ZrSi3C4 [P3m1] was studied in GGA-PBE, where its ρ equals 3.89 g/cm^3, its ΔE vs. competing phases equals 341 meV atom⁻¹ and its cohesive energy equals 6.44 eV per atom.

Lu3ZrRh4 [Im-3m] was studied in GGA-PBE, where its ρ equals 11.40 g/cm^3, its cohesive energy equals 6.08 eV per atom and its DOS at E_F equals 0.71 per eV per atom.

Ti5GaSb2 [I4/mcm] was studied in r2SCAN meta-GGA, where its ρ equals 6.50 g/cm^3, its ΔE vs. competing phases equals -43 meV atom⁻¹, its cohesive energy equals 4.52 eV per atom and its DOS at E_F equals 0.64 per eV per atom.

Within r2SCAN+U, CuMn2F6 [P2/c] is found to have a ρ of 4.07 g/cm^3 and a ΔE vs. competing phases of 39 meV atom⁻¹.

Within r2SCAN meta-GGA, NaCu2S2 [I4/mmm] is found to have a ρ of 4.09 g/cm^3, a ΔE vs. competing phases of 51 meV atom⁻¹, a cohesive energy of 3.55 eV per atom and a DOS at E_F of 0.60 per eV per atom.

Within r2SCAN+U, NiReO4 [P2_1/c] is found to have a ρ of 8.03 g/cm^3, a ΔE vs. competing phases of 66 meV atom⁻¹ and a DOS at E_F of 0.28 per eV per atom.

Ca3PtO4 [C2/m] was studied in r2SCAN+rVV10, where its ρ equals 5.92 g/cm^3, its ΔE vs. competing phases equals 105 meV atom⁻¹ and its cohesive energy equals 5.55 eV per atom.

Within GGA-PBEsol, TaReP [Pnma] is found to have a ρ of 15.35 g/cm^3 and a DOS at E_F of 0.57 per eV per atom.

Sr2Mg7P [P-3] was studied in r2SCAN meta-GGA, where its ρ equals 2.24 g/cm^3, its ΔE vs. competing phases equals 62 meV atom⁻¹, its cohesive energy equals 2.19 eV per atom and its DOS at E_F equals 0.35 per eV per atom.

Within r2SCAN meta-GGA, TcO(SO4) [C2/c] is found to have a ρ of 3.97 g/cm^3, a ΔE vs. competing phases of 25 meV atom⁻¹ and a cohesive energy of 4.76 eV per atom.

In the lab, TaP (tetragonal, I41md) shows a density of 11.15 g/cm³ (theoretical density). TaP [P-6m2] was studied in GGA-PBE, where its ρ equals 11.05 g/cm^3, its cohesive energy equals 6.76 eV per atom and its DOS at E_F equals 0.15 per eV per atom.

LiSrPo3 [Cmcm] was studied in r2SCAN meta-GGA, where its ρ equals 7.11 g/cm^3, its ΔE vs. competing phases equals 45 meV atom⁻¹, its cohesive energy equals 2.95 eV per atom and its DOS at E_F equals 0.14 per eV per atom.